First-principles data

r2SCAN+rVV10 predicts that BaPt$_2$SnBi intermetallic (P2$_1$/m) has an elastic stiffness C11 of 135 GPa, an elastic stiffness C12 of 74.6 GPa, an elastic stiffness C13 of 72.5 GPa, an elastic stiffness C23 of 71.4 GPa and an elastic stiffness C33 of 120 GPa. MACE-MPA-0+D3(BJ) (machine-learned potential) gives SrMnIn3 (Pm-3m) (-1% uniaxial strain along [001]) an E(ε) − E(0) of 1.061 meV per atom and a stress along the uniaxial loading direction (positive for tension) of -1.335 GPa. HSE06 gives cubic GaSb (110)/tetragonal AlInAs$_2$ (112) [zincblende (110)], coincidence cell 2 (remark: not checked against measurements) a VBM of GaSb relative to AlInAs$_2$ of 0.86 eV and a CBM of GaSb relative to AlInAs$_2$ of 0.09 eV. r2SCAN predicts that cobalt-scandium-boron glass (81 at.% Co, 12 at.% Sc and 7 at.% B) (remark: a learned potential made the glass) has a vibrational specific heat (harmonic, T = 500 K) of 0.446 J/g·K and a vibrational specific heat (harmonic, T = 600 K) of 0.451 J/g·K. r2SCAN with HSE06 band edges predicts that the interface between ScSi and Si (100), with La segregation (remark: this method failed its lab check) has a barrier height Φ$_{Bn}$ of 0.27 eV and a barrier height Φ$_{Bp}$ of 0.85 eV. HSE06 gives Ge substituting for Sn in Ag3SnSe3 (R-3) (1 in 4) (remark: doubtful: the cells may differ in a second way, such as a distortion that only some of them made, so their differences needn't come from the stated change) a substitution energy E$_{sub}$ of 0.2 eV. r2SCAN+rVV10 gives C15H12CuIN2O (P-1) an abs(C$_Q$) for O of 8.04 MHz, a highest zero-field quadrupole resonance frequency of the O nuclei of 2.38 MHz, a principal component of the electric field gradient at the iodine site of 37.9 ×10²¹ V/m², an EFG asymmetry parameter η at the I site of 0.37, an abs(C$_Q$) for I of 630 MHz and a highest zero-field quadrupole resonance frequency of the I nuclei of 184 MHz. r2SCAN+rVV10 predicts that C$_6$H$_8$CdCl$_2$N$_2$ (P2$_1$/m) has a distance to the convex hull of 137 meV per atom, an atomisation energy per atom of 4.46 eV/atom and a theoretical density of 2.24 g/cm3. r2SCAN gives LiTiSi2O6 (C2/c) a length of lattice vector a of 9.817 angstrom, a unit-cell edge length b of 8.608 angstrom, a unit cell dimension c of 5.272 angstrom, a theoretical density of 3.272 g/cm3, an average nearest-neighbor distance ⟨d$_{NN}$⟩ of 1.694 angstrom and a cell angle beta (conventional cell) of 109.5 deg. HSE06 + SOC gives Rb$_6$AlSb$_3$ (rubidium aluminum antimonide) (P2$_1$/m) a σ/τ at zero doping and T = 600 K of 0.00085 ×10¹⁸ per Ω m s and a σ/τ at zero doping and T = 900 K of 0.026 ×10¹⁸ per Ω m s. RS-DDH gives Au1 Cs4 O2 Rb1 S1 (P4/mmm) a calculated E$_g$ of 3.3 eV. r2SCAN predicts that Sr3Ag2Zn4 (C2/m) has an average Bader charge of Sr of 1.37 e, an average Bader charge of Ag of -0.95 e and an average Bader charge of Zn of -0.55 e.